When ZnCuSb2 in Amm2 is calculated with DFT-PBEsol, the DOS near EF (about ±0.2 eV) is 0.320 states/eV per atom, the mean Fermi velocity ⟨vF⟩ is 9.608 10⁵ m/s, the Hill shear modulus is 24.50 GPa, the aggregate Young's modulus Y (VRH) is 63.91 GPa, the intraband plasma frequency ωp (isotropic average) is 6.741 eV and the (ρλ)_avg over directions is 12.42 10⁻¹⁶ Ω m².
When BaHfAs2 in P63/mmc is calculated with DFT-HSE06, the DOS near EF (about ±0.2 eV) is 0.108 states/eV per atom, the Hill shear modulus is 42.27 GPa, the aggregate Young's modulus Y (VRH) is 105.2 GPa, the elastic stiffness constant C11 is 109.9 GPa, the elastic stiffness constant C12 is 41.44 GPa and the elastic stiffness constant C13 is 45.26 GPa.
We ran DFT-r2SCAN on V4W3 in I4/mmm ([110]–[001] shear strain: +1.2%) and found that its DOS near EF (about ±0.2 eV) is 1.010 states/eV per atom, its strain energy is -0.084 meV per atom and its shear component of the stress tensor is -0.004 GPa.
We ran WC on Hg2ZnTe3 in P-3m1 and found that its DOS near EF (about ±0.2 eV) is 0.523 states/eV per atom.
When a (100) film of HfRhSi (about 13 Å thick, with Nb for the outermost Hf) is calculated with DFT-r2SCAN, the DOS near EF (about ±0.2 eV) is 0.516 states/eV per atom, the spin polarization near the Fermi level is 14.62 % and the maximum atom-resolved spin moment is 0.558 μ_B.
We ran MS2 on A15 tungsten and found that its DOS near EF (about ±0.2 eV) is 0.302 states/eV per atom.
We ran DFT (LDA) on Ti2ZrZn in P4mm and found that its DOS near EF (about ±0.2 eV) is 1.021 states/eV per atom and its mean Fermi velocity ⟨vF⟩ is 2.564 10⁵ m/s.
We ran DFT (LDA) on a two-dimensional (2D) nanosheet of HfZrVS6 in R3 (1L) and found that its DOS near EF (about ±0.2 eV) is 0.574 states/eV per atom, its spin polarization near the Fermi level is 98.82 % and its maximum atom-resolved spin moment is 0.946 μ_B.
When Sr3CaLi2 in P4/mmm (in the Sr3CaZn2 lattice) is calculated with DFT-r2SCAN, the DOS near EF (about ±0.2 eV) is 0.991 states/eV per atom, the intraband plasma frequency ωp (isotropic average) is 3.579 eV, the intraband plasma frequency ωp (E ∥ ab) is 3.622 eV, the Drude ħω_p (c-axis component) is 3.491 eV, the (ρλ)_avg over directions is 17.16 10⁻¹⁶ Ω m² and the bulk resistivity × MFP, basal plane is 17.17 10⁻¹⁶ Ω m².
When Ta2V3W in R-3m ((11-20) plane strained biaxially by -2%) is calculated with DFT-r2SCAN (remark: doubtful: the average over energy may be far from the value at the Fermi level itself, and can even change the other way), the DOS near EF (about ±0.2 eV) is 0.459 states/eV per atom.
We ran DFT-HSE06 on CaLi2Zn2 in I4/mmm and found that its DOS near EF (about ±0.2 eV) is 0.442 states/eV per atom.
We ran DFT-r2SCAN on Pd4InGaAl4 in C2/m (at 9 GPa) and found that its DOS near EF (about ±0.2 eV) is 0.227 states/eV per atom.
We ran HISS on CaPtCN in P4/nmm (on the lattice of CaNiCN) and found that its DOS near EF (about ±0.2 eV) is 0.137 states/eV per atom.
When Si5GeC4 in Imm2 is calculated with LDA+SOC, the DOS near EF (about ±0.2 eV) is 0.086 states/eV per atom.
We ran DFT-HSE06 on WTlCl6 in F-43m and found that its DOS near EF (about ±0.2 eV) is 0.997 states/eV per atom.
We ran DFT-PBEsol on LaPtAl3 in I4mm (in the SrPtAl3 lattice) and found that its DOS near EF (about ±0.2 eV) is 0.530 states/eV per atom, its intraband plasma frequency ωp (isotropic average) is 4.218 eV, its intraband plasma frequency ωp (E ∥ ab) is 4.416 eV, its Drude ħω_p (c-axis component) is 3.793 eV, its (ρλ)_avg over directions is 14.96 10⁻¹⁶ Ω m² and its bulk resistivity × MFP, basal plane is 14.03 10⁻¹⁶ Ω m².
When Ir2Rh2Cu in Cm (at 5 GPa) is calculated with DFT-PBEsol, the DOS near EF (about ±0.2 eV) is 0.952 states/eV per atom.
When SnMo2CGe2 in I-4m2 is calculated with DFT-r2SCAN, the DOS near EF (about ±0.2 eV) is 0.538 states/eV per atom, the Hill shear modulus is 16.71 GPa, the aggregate Young's modulus Y (VRH) is 47.31 GPa, the elastic stiffness constant C11 is 88.93 GPa, the elastic stiffness constant C12 is 85.07 GPa and the elastic stiffness constant C13 is 87.99 GPa.
When the (001) surface of MnP-type NiSi in Pnma (13.8 Å film) is calculated with DFT (LDA), the DOS near EF (about ±0.2 eV) is 0.408 states/eV per atom.
When MgLu2S3 in P-3m1 is calculated with HSE03, the DOS near EF (about ±0.2 eV) is 0.220 states/eV per atom, the Hill shear modulus is 47.65 GPa, the aggregate Young's modulus Y (VRH) is 121.9 GPa, the elastic stiffness constant C11 is 146.0 GPa, the elastic stiffness constant C12 is 57.15 GPa and the elastic stiffness constant C13 is 69.35 GPa.
When TiMoCu6 in P4/mmm is calculated with DFT (LDA), the DOS near EF (about ±0.2 eV) is 0.555 states/eV per atom.
We ran DFT-HSE06 on the (010) surface plane of HfZr2TiN4 in C2/m (film 7.9 angstroms in thickness) and found that its DOS near EF (about ±0.2 eV) is 0.336 states/eV per atom.
We ran PBEsol+SOC on Mo3Rh2Pt in P-6m2 and found that its DOS near EF (about ±0.2 eV) is 0.864 states/eV per atom.
We ran r2SCAN+rVV10 on ZrMoSe3Te in P3m1 ([1-100]–[0001] shear strain: +4.5%) and found that its DOS near EF (about ±0.2 eV) is 0.332 states/eV per atom, its strain energy is 1.387 meV per atom and its shear component of the stress tensor is 0.406 GPa.